Simulation summary

Zn2PF in P21, monoclinic by r2SCAN+rVV10 -> change of the mean refractive index with pressure -2.02 10⁻³ per GPa, largest stress-optic coefficient 30.9 per TPa, largest acousto-optic figure of merit for longitudinal sound 14.43 10⁻¹⁵ s³/kg, largest Brillouin figure n⁷p²/ρv 247.7 10⁻⁹ m² s/kg
Be2CrF7 in R-3m, rhombohedral by r2SCAN+U -> density 2.27 g/cm³, energy above competing phases 30 meV/atom